First-principles data

Compound & Space group & Functional & Conventional cell volume [Å³] & Number of atoms in the cell & Volume per atom [Å³] \\
\hline
CeTiO4 & I41/amd & r2SCAN+U & 337.9 & 24 & 14.08 \\